Rh3Nb (Pm-3m); WC; lowest optical phonon at the zone centre (negative if imaginary): 151.5 cm⁻¹
ordered Ta0.5Nb1.5C (Pmn21); PET-MAD-S 1.6 (machine-learned potential); lowest optical phonon at the zone centre (negative if imaginary): 85.22 cm⁻¹
SnPd5Y (P4/mmm); PET-OMAD-S (machine-learned potential); lowest optical phonon at the zone centre (negative if imaginary): 94.33 cm⁻¹
Zn2Pd2MgBa (P-3m1), +1% biaxial strain in the (11-20) plane, other dimensions held; PET-OMat-S (machine-learned potential); lowest optical phonon at the zone centre (negative if imaginary): 56.64 cm⁻¹
BaSeI (Immm); DFT-r2SCAN; lowest optical phonon at the zone centre (negative if imaginary): 40.44 cm⁻¹; mean lattice thermal conductivity at 300 K: 1.492 W/(m K); mean lattice thermal conductivity at 300 K with a single isotope of each element: 1.494 W/(m K)
Ta3NbCN3 (P3m1); DFT-PBEsol; lowest optical phonon at the zone centre (negative if imaginary): 99.56 cm⁻¹; resistivity from phonons at 300 K (in the basal plane): 15.00 μΩ cm; resistivity from phonons at 300 K (along c): 121.7 μΩ cm; electron-phonon coupling constant λ: 0.238; electrons' mean free path at 300 K: 8.222 nm
In4NAs3 (R3m), -2.4% biaxial strain in the (0001) plane, other dimensions held; DFT-r2SCAN; lowest optical phonon at the zone centre (negative if imaginary): 31.57 cm⁻¹
rutile NbO2 (P42/mnm), at 2.5 GPa; rev-vdW-DF2; lowest optical phonon at the zone centre (negative if imaginary): 77.60 cm⁻¹